Computed values

When monoclinic Ni5Cu5Co2 in #12 (at the lattice parameters of Co2Pt5Ni5) is calculated with PBEsol+DMFT, the long-time d-shell moment in the paramagnet (maximum over sites) is 1.658 μ_B and the largest instantaneous d-shell magnetic moment is 1.882 μ_B. When triclinic Cu2TeI5Br in #1 is calculated with HSE06+D3(BJ), the arithmetic mean of the Voigt and Reuss shear moduli is 10.47 GPa, the VRH Young's modulus is 26.77 GPa, the ω_max(Γ) of the simulation cell is 193.7 1/cm, the energy of mixing ΔE_mix (reference states: Cu2TeBr6 and Cu2TeI6, both in space group R-3) is 3.334 meV atom⁻¹ and the ν (Hill average) is 0.278. We ran r²SCAN+rVV10 on Ag3NbS4 in P-43m (at 300 K) and found that its frequency below which phonons contribute 50% of κ_L is 22 1/cm and its frequency below which phonons contribute 90% of κ_L is 45 1/cm. We ran r²SCAN+rVV10 on tetragonal AgErTe2 in #113 and found that its rms vibrational amplitude of silver along a single axis at T = 0 K is 0.052 Å, its rms vibrational amplitude of erbium along a single axis at T = 0 K is 0.037 Å and its rms vibrational amplitude of tellurium along a single axis at T = 0 K is 0.040 Å. When orthorhombic AgLaSe2 in #19 is calculated with r²SCAN+rVV10, the splitting of the top two valence bands is 0.19 eV. When alpha-cristobalite SiO2 in P41212 is calculated with r2SCAN meta-GGA, the powder SHG coefficient is 0.00 pm/V and the maximum SHG coefficient d for parallel pump and harmonic polarizations is 0.00 pm/V. We ran r²SCAN+rVV10 on tetragonal BiSr4PO in #107 and found that its centroid of the Sr-projected phonon DOS is 111 1/cm, its centroid of the Bi-projected phonon DOS is 71 1/cm, its centroid of the P-projected phonon DOS is 177 1/cm and its centroid of the O-projected phonon DOS is 337 1/cm. When N on O's site in Ca3Al2Si3O12 in Ia-3d is calculated with r²SCAN with HSE06 band edges, the emission linewidth at 300 K for electron capture by the 0 charge state is 0.80 eV. We ran r²SCAN+rVV10 with HSE06 band edges on Cu on In's site in zinc-blende InP in F-43m (remark: further charges may be stable) and found that its zero-phonon line for hole capture in charge state -2 is 0.84 eV, its relaxation energy E_rel (hole capture, initial charge -2) is 0.08 eV, its vertical emission energy for radiative hole capture by the -2 state is 0.76 eV and its spectral width of the emission at T = 300 K (h⁺ capture, initial q = -2) is 0.15 eV. We ran r2SCAN meta-GGA on cubic PbCdLi2 in #216 and found that its lightness in the CIE L*a*b* color space is 77, its redness (a*) is 2, its color parameter b* is -12 and its CIELAB chroma C* is 13. We ran r2SCAN meta-GGA on orthorhombic Sr2PaS5H in #36 and found that its calculated minimum direct band gap with spin-orbit coupling is 1.71 eV. When orthorhombic ScCuSb2S5 in #36 is calculated with r²SCAN+rVV10, the excess energy of the non-polar reference phase over the polar crystal is 154 meV atom⁻¹. When trigonal CaBa2S3 in #164 is calculated with r2SCAN meta-GGA (remark: without LO-TO splitting), the highest phonon wavenumber at q = 0 (without LO–TO splitting) is 273 1/cm. We ran mBEEF on hexagonal Zr3Y in #187 and found that its mean density of states in a window of roughly ±0.2 eV centred on E_F is 1.050 states/eV per atom and its ⟨v_F⟩ is 2.365 10⁵ m/s. When tetragonal Al5NbTi2 in #139 is calculated with optB88-vdW, the mean density of states in a window of roughly ±0.2 eV centred on E_F is 0.628 states/eV per atom. When monoclinic cadmium tetraphosphide in #14 is calculated with r²SCAN+rVV10, the aa component of the lattice thermal conductivity tensor at 300 K (BTE with r2SCAN force constants) is 0.97 W m-1 K-1, the κ_L along b at 300 K (r2SCAN, phonon BTE) is 1.71 W m-1 K-1, the κ_ph ∥ c (300 K, BTE, r2SCAN) is 1.43 W m-1 K-1, the Λ_50 at 300 K (phonon BTE, r2SCAN) is 3.7 nm, the average LTC at 300 K excluding isotope scattering, from r2SCAN Boltzmann transport calculations is 1.37 W m-1 K-1 and the four-phonon scattering fraction for heat-carrying modes at 300 K from the Boltzmann transport equation with r2SCAN is 18.6 %.